Simulation summary

Q: What does HSE06 hybrid DFT give for Fe2PaHfO8 (I-4m2)?
A: The calculated gap of one spin is 3.83 eV.

Q: What does r2SCAN meta-GGA give for Y3Zn4Si2 (C2/m)?
A: The elastic constant (C11) is 146 GPa, the elastic constant (C12) is 64.5 GPa, the elastic constant (C13) is 25.0 GPa, the elastic constant (C22) is 166 GPa, the elastic constant (C23) is 65.1 GPa and the elastic constant (C33) is 168 GPa.